Computed values

Formula	Space group	Functional	Remark	Result
HfSc2Te4	C2/m, No. 12	r2SCAN+rVV10	-	plasma frequency 1.52 eV; rms Fermi velocity 3.36 ×10⁵ m/s; resistivity times mean free path 73.2 ×10⁻¹⁶ Ω m²; lowest plasma frequency 1.44 eV; highest plasma frequency 1.60 eV; resistivity times mean free path along best axis 66.2 ×10⁻¹⁶ Ω m²
CdS0.6875Te0.3125/AlAs0.125Sb0.875 on InAs(110)	-	HSE06 with spin–orbit coupling	this method failed a lab check: barrier for electrons	electron barrier from the first layer into the second 1.116 eV